Computed values

| formula | space group | system | expt. | functional | remark | result |
|---|---|---|---|---|---|---|
| IF3 | Pnma | - | - | r²SCAN+rVV10 | - | per-atom electron population of the occupied I(5p) states 3.0; mean energy of the filled iodine 5p states measured from the valence band edge -3.35 eV; per-atom electron population of the occupied F(2p) states 5.4; mean energy of the filled fluorine 2p states measured from the valence band edge -4.38 eV |
| Cm AlGa3N4(010) [wurtzite (11-20)] on top of Cmcm InPO4(011) | - | - | - | r²SCAN+rVV10 with HSE06 band edges | - | band offset VBM(film) − VBM(substrate) 1.60 eV; band offset CBM(film) − CBM(substrate) 0.804 eV |
| MgGaAlO4 | Imma | - | - | r2SCAN meta-GGA | - | electron effective mass 0.36 m_e |
| Sc13Zr3 | Amm2 | - | - | r2SCAN meta-GGA | - | Drude plasma energy ħΩ_p 1.81 eV; vF,rms 1.98 ×10⁵ m/s; bulk resistivity × electron mean free path 32.4 ×10⁻¹⁶ Ω m²; lowest plasma frequency ωp 1.56 eV; highest plasma frequency ωp in any direction 2.07 eV; resistivity scaling figure of merit ρλ for the best axis 25.0 ×10⁻¹⁶ Ω m² |
| Na4 Pb1 Si2 Te6 | C2 | - | - | r²SCAN shifted to the HSE06 gap with spin–orbit coupling | - | refractive index along c* at a wavelength of 589 nm 3.07; refractive index at 589 nm for light polarized along b 3.47; refractive index along the a axis at 589 nm 3.47 |
| P2 Si1 Sn1 | I-42d | - | - | DFT (PBEsol) | - | average volume per atom 20.7 Å3/atom |
| Ce2 F1 H1 Se2 | P-6m2 | - | - | r2SCAN meta-GGA | - | magnetization M 0.33 μB/atom |
| SnGe5S2Te4 | Cm | - | - | DFT (PBEsol) | - | compression modulus 44 GPa |
| Ti6Pt5Ga | C2/m | - | - | r2SCAN meta-GGA | - | average QTAIM atomic volume of Ti 10.1 Å^3; average QTAIM atomic volume of Pt 21.6 Å^3; average QTAIM atomic volume of Ga 16.4 Å^3 |
| Cs4 I6 Mg1 | Im-3m | - | - | HSE06 hybrid DFT | - | theoretical band gap Eg 4.41 eV |
| alpha-quartz SiO2 | P3221 | complex of O-site F and Si-site C | - | HSE06 hybrid DFT | shallow levels aren't counted | highest stable charge state 1 e; most negative stable charge state -1 e |
| bixbyite Sc2O3 | - | O-site Si, Δμ at the growth limit of lowest defect ΔHf | - | r²SCAN with HSE06 band edges | further charges may be stable | energy of formation for net charge -2 with the electron chemical potential at the VBM 14.40 eV |
| Ca1 Ni1 | Cmcm | - | - | r2SCAN meta-GGA | - | mass per unit volume 3.75 g/cc; decomposition energy (negative if stable) 47 meV per atom; atomisation energy per atom 3.44 eV/atom; N(EF) 0.50 per eV per atom |
| Ge1 Li1 | I41/a | holes | - | HSE06 with spin–orbit coupling | - | Seebeck coefficient S at T = 300 K and doping concentration 1e+18 cm⁻³ -6 μV/K; Seebeck coefficient S at T = 300 K and doping concentration 1e+19 cm⁻³ -4 μV/K; Seebeck coefficient S at T = 300 K and doping concentration 1e+20 cm⁻³ 15 μV/K; Seebeck coefficient S at T = 300 K and doping concentration 1e+21 cm⁻³ 24 μV/K |
| K2 Mg2 O7 Si2 | P-31m | T/K = 600 | - | r2SCAN meta-GGA | - | size of cubic forces relative to harmonic forces in per cent for classical thermal motion 20; percent 4-phonon contribution to τ⁻¹ of heat-carrying phonons 14; percentage contribution of tunneling to thermal conductivity 18 |
| Ca1 F6 Nb1 | C2/m | - | - | r²SCAN shifted to the HSE06 gap | - | refractive index at 589 nm for light polarized at 20° to a 1.46; refractive index at 589 nm for light polarized along b 1.48; refractive index n for 589 nm light polarised at 52° to the c axis 1.48 |
| Hf1 Rh5 | Cmmm | - | - | PET-OMAD-S (machine-learned potential) | - | ΔHf -0.45 eV/atom |
| Hg5 S1 Te4 | Imm2 | under biaxial strain of +1% in the (010) plane | - | HSE06 hybrid DFT | - | theoretical band gap Eg 0.00 eV |
| O3 Sr1 Ti1 | R-3 | - | O3 Sr1 Ti1 (cubic perovskite): smallest direct gap = 3.75 eV (298 K, Gamma-Gamma) | HSE03 | - | theoretical min. direct gap 5.146 eV |
| Cu1 Ge4 Hf1 Zr1 | Cmcm | - | - | r2SCAN meta-GGA | - | average QTAIM atomic volume of Hf 14.3 Å^3; average QTAIM atomic volume of Zr 14.2 Å^3; average QTAIM atomic volume of Cu 12.8 Å^3; average QTAIM atomic volume of Ge 19.5 Å^3 |
| CaF2 | Fm-3m | vacancy of Ca next to interstitial H | - | r2SCAN meta-GGA | v_Ca–H_i(-3) may not be converged | complex binding energy ((V_Ca–H_i)³⁻ from V_Ca²⁻ + H_i⁻, energy cost of separating the pair) -0.76 eV |
| Ga1 Mg14 Mn1 | P-6m2 | neutral Mg vacancy (next to 10 Mg and 2 Mn), 48-atom host supercell | - | rMS-RPBEl | doubtful | total spin moment per cell 12.43 μ_B |
| Lu1 P2 Rb3 | Ibam | - | - | r²SCAN+rVV10 | - | mean energy of the filled phosphorus 3p states measured from the valence band edge -1.06 eV |
| Cu2 Na1 Te2 Tl1 | P-3m1 | - | - | DFT (PBEsol) | doubtful | average electronic part of the relative permittivity 12.50; isotropic average of the lattice thermal conductivity tensor at 300 K 0.868 W/(m K); κL perpendicular to c at 300 K 1.169 W/(m K); c-axis lattice thermal conductivity at 300 K 0.266 W/(m K); isotropic average of the lattice thermal conductivity tensor at 300 K in the absence of isotopic disorder 0.872 W/(m K); orientationally averaged refractive index in the long-wavelength limit 3.536 |
| Ni3 Ru3 Ta2 | Pmmm | - | - | r2SCAN meta-GGA | - | shear modulus μ 129 GPa; modulus of elasticity in tension 332 GPa; Poisson's ratio (μ) 0.29; mass per unit volume 13.1 g/cc; bulk modulus (K) 267 GPa; Ranganathan–Ostoja-Starzewski anisotropy index 0.69 |
| Ag6Zn2Ga | C2/c | - | - | r2SCAN meta-GGA | - | absolute value of eQV_zz/h at the gallium nucleus 5.75 MHz; highest NQR transition frequency for Ga 3.00 MHz |
| Mn3 N1 Ru1 | Pmmm | - | - | r2SCAN meta-GGA | - | Fermi-level DOS projected onto Mn 3d orbitals (per eV per Mn atom) 0.43; Fermi-level DOS projected onto Ru 4d orbitals (per eV per Ru atom) 0.95; Fermi-level DOS projected onto N 2p orbitals (per eV per N atom) 0.13 |
| Ge1 In2 S4 | Pnma | - | - | r2SCAN meta-GGA | - | ε(0) 16.6 |
| Ca1 Mg1 S1 Se1 | Amm2 | ε_[010] = -3.6%, uniaxial | - | HSE06 hybrid DFT | - | a 5.674 Å; lattice parameter b 4.023 Å; unit-cell edge length c 16.45 Å; mass per unit volume 3.103 g/cc; mean nearest-neighbour distance 2.575 Å; shortest Ca–neighbor distance in the first coordination shell 2.730 Å |
| C1 Ga2 S1 | P-4m2 | same cell size and shape as Al2CS | - | r2SCAN meta-GGA | - | mean nearest-neighbour distance 2.069 Å; Ga-site bond length averaged over the 2 nearest neighbours 1.978 Å |
| Ge64 Pd1 | R-3m | O at an interstitial site | - | r2SCAN meta-GGA | - | relaxation volume of one O interstitial 8.2 Å^3; difference in total cell magnetic moment (with minus without one interstitial O atom) 0.00 μ_B |
| KCoF6 | R-3m | - | - | r²SCAN+U | - | magnetization M 0.00 μB/atom |